{"formula": "intermetallic Ti2Nb2VFe", "sg": "C2/m", "xc": "PET-OMat-S (machine-learned potential)", "polycrystalline shear wave velocity [km/s]": 3.035, "ΘD (elastic) [K]": 400.2}
{"formula": "CrAuSe4 (chromium gold selenide)", "sg": "P2/m", "xc": "DFT (PBEsol)", "polycrystalline shear wave velocity [km/s]": 1.998, "ΘD (elastic) [K]": 237.7}
{"formula": "LiSr2LaSe4 (lithium strontium lanthanum selenide)", "sg": "P2/m", "xc": "HISS", "polycrystalline shear wave velocity [km/s]": 2.430, "ΘD (elastic) [K]": 262.7}
{"formula": "Cd6Zn6S9TeSe2", "sg": "P31m", "xc": "Stillinger-Weber (force field)", "polycrystalline shear wave velocity [km/s]": 2.774, "ΘD (elastic) [K]": 321.8}
{"formula": "intermetallic HfLiAu3Hg", "sg": "Cm", "xc": "r2SCAN meta-GGA", "polycrystalline shear wave velocity [km/s]": 1.289, "ΘD (elastic) [K]": 164.0}
{"formula": "Sc2NbVO7", "sg": "Cm", "xc": "DFT (PBEsol)", "polycrystalline shear wave velocity [km/s]": 3.359, "ΘD (elastic) [K]": 474.9}